DFT results

Cs2RbMnCl6 (I4/mmm) by r²SCAN+U+rVV10 => mean Bader basin volume (Cs) 41.2 Å³, mean Bader basin volume (Rb) 24.8 Å³, mean Bader basin volume (Mn) 9.3 Å³, mean Bader basin volume (Cl) 33.6 Å³
Zr5HfN6 (P4/mmm) by PET-OMat-S (machine-learned potential) => lowest optical phonon at the zone centre (negative if imaginary) 79.16 cm⁻¹
Be2SnGeP4 (I-4), holes by r²SCAN + spin-orbit coupling => Seebeck coefficient at 600 K (doping 1e+18 per cm³) 583 μV/K, Seebeck coefficient at 600 K (doping 1e+19 per cm³) 387 μV/K, Seebeck coefficient at 600 K (doping 1e+20 per cm³) 208 μV/K, Seebeck coefficient at 600 K (doping 1e+21 per cm³) 79 μV/K
ordered Ge0.0625Si0.9375 (P1) by DFT-r2SCAN => elastic constant (C24) 0.0 GPa, elastic constant (C25) 0.0 GPa, elastic constant (C26) 0.0 GPa, elastic constant (C34) 0.0 GPa, elastic constant (C35) 0.0 GPa, elastic constant (C36) 0.0 GPa
Ba2AsO4F (C2/m) by DFT-r2SCAN => energy of formation -2.8 eV per atom
AuRh2Ti (P4/mmm) by DFT-r2SCAN => volume 15 Å³ per atom
SrCaCu2 (R3m) by r²SCAN+rVV10 => bulk modulus 29 GPa
InGaZnO4 (P2/m), Sn on In's site next to interstitial H, an ordered alloy by DFT-HSE06 (remark: at or just beyond a band edge in HSE06) => transition level above valence band (+2/0) 3.24 eV, transition level below conduction band (+2/0) -0.26 eV
HfZr3O8 (P-1) by DFT-r2SCAN => rms displacement along one axis at 0 K (Hf) 0.027 Å, rms displacement along one axis at 0 K (Zr) 0.031 Å, rms displacement along one axis at 0 K (O) 0.053 Å
Te4Sb3AsCl4 (Cm), (001) biaxial strain, ε = -3% by DFT (LDA) (remark: without LO-TO splitting) => top optical phonon 217 cm⁻¹
Fr2Ni2Br3Cl3 (R-3m) by DFT-r2SCAN => largest spin moment on one atom 1.664 μB
AuGdSTe (R-3m) by r²SCAN+D3(BJ) (remark: without LO-TO splitting) => top optical phonon 276 cm⁻¹
RhZr2Si (Amm2) by DFT-r2SCAN => mean Bader basin volume (Zr) 14.6 Å³, mean Bader basin volume (Rh) 23.0 Å³, mean Bader basin volume (Si) 21.0 Å³
GaAlPAs (Pmm2), Zn substituting for Al, 1 in 8 by DFT-HSE06 => calculated widest gap near the Fermi level 1.762 eV, calculated gap between filled and empty levels 0.000 eV
inverse spinel Fe3O4 by DFT-PBE => isotropic shear modulus 54.6 GPa, isotropic Young's modulus 148 GPa, isotropic Poisson's ratio 0.355, elastic constant C11 232 GPa, elastic constant C12 139 GPa, elastic constant C13 139 GPa [measured: shear modulus 60.3 GPa (magnetite, inverse spinel, single crystal, Voigt-Reuss-Hill average from single-crystal constants, GHz ultrasonic interferometry), Young's modulus 219 GPa (magnetite), Poisson's ratio 0.263 (cubic, 293 K, polycrystal average from single-crystal data), C11 272.5 GPa (magnetite, single crystal), C12 106 GPa (magnetite, single crystal, 298 K)]
SnBi12O20 (I23), (110) face by DFT-r2SCAN (remark: may be polar) => surface energy 0.7 J/m²